Hg5S2Se2Te in R3m by r2SCAN+D3(BJ) => ΔHf -0.21 eV per atom